DFT results

crystal  symmetry  system  method  remark  result
BaNd2ZnO5  I4/mcm  calculated at 300 K  DFT-r2SCAN  -  50% thermal conductivity accumulation frequency 55 1/cm; 90% thermal conductivity accumulation frequency 209 1/cm
CaAgSb  P63mc  -  r2SCAN+rVV10  -  linear pressure coefficient of Eg -28.1 meV/GPa; calculated bandgap volume deformation potential αV 1.58 eV; calculated direct band gap deformation potential ∂Eg,dir/∂ln V 0.15 eV; inverse volume compressibility 56.2 GPa
Sc5NS4  I4/mmm  -  DFT-r2SCAN  -  g(EF) 0.40 per eV per atom
Sc2HfInC  P4/mmm  +1.5% axial strain along [110] at fixed cross-section  DFT-HSE06  -  min. optical phonon freq. at Γ (imag. as negative) 118.7 1/cm
MgAu2Ga  Fm-3m  -  PET-OMat-S (machine-learned potential)  without LO-TO splitting  highest phonon wavenumber at q = 0 (without LO–TO splitting) 213 1/cm
half-Heusler VCoGe  -  -  DFT-PBEsol  without LO-TO splitting  highest phonon wavenumber at q = 0 (without LO–TO splitting) 302 1/cm